First-principles data

With r²SCAN+rVV10, we obtain for SnCdTl₂Se₄ in I-42m a theoretical density of 7.12 g/cc, an energy relative to competing phases of -20 meV/atom and an E_coh per atom of 3.10 eV/atom. Experiment gives SnCdTl2Se4 (I-42m) a density of 7.144 g/cm³ (α, tetragonal, from X-ray lattice parameters).
Calculations on Ru₆EuLaB₄ in Pmmm with r2SCAN yield a formation enthalpy of -0.40 eV/atom.
With vdW-DF-cx, we obtain for C11b PdTi₂ (+1.5% biaxial strain in the (001) plane) a calculated E_gap of 0.00 eV.
Calculations on CuBeS₂ in P-4m2 with r2SCAN yield an average volume per atom of 15.9 Å³ per atom.